Simulation summary

crystal & symmetry & method & result \\
\hline
GaInN2 & Pmc2_1, #26 & PBEsol & unit cell volume 106.3 Å³; number of formula units Z 2 \\
CuSe2Y & P2/m, #10 & r2SCAN & unit cell volume (Z = 2) 184.9 Å³ \\
CuGaI4 & I-4, #82 & PBE & unit cell volume (12 atoms) 497.4 Å³ \\
As2TeO6 & Cmce & r2SCAN & unit cell volume 498.5 Å³; number of formula units Z 4; volume per atom 13.85 Å³ \\
Ru2WZn & P4/mmm, #123 & r2SCAN & unit cell volume 56.45 Å³; number of formula units Z 1 \\
IrNiRu2 & P3m1, #156 & r2SCAN & unit cell volume (Z = 1) 52.24 Å³ \\
Hg3STe2 & I-4m2 & r2SCAN & unit cell volume (12 atoms) 387.3 Å³ \\
Mg3Mn2Co7 & R-3m & r2SCAN & unit cell volume (hexagonal axes) 491.0 Å³; number of formula units Z 3 \\
Ca5ZnO6 & P-6m2 & optB88-vdW & unit cell volume (Z = 1) 191.3 Å³ \\
ordered Hf0.4Zr0.6C & R-3m, #166 & PBEsol & unit cell volume (hexagonal axes) 375.8 Å³; number of atoms in the cell 30 \\
Al20LaTi2 & Fd-3m, #227 & RPBE & unit cell volume 3277 Å³; number of formula units Z 8; volume per atom 17.81 Å³ \\
ordered GaTe0.5Se0.5 & P3m1, #156 & PET-OMat-S+D3(BJ) (machine-learned potential) & unit cell volume 433.8 Å³; number of atoms in the cell 16 \\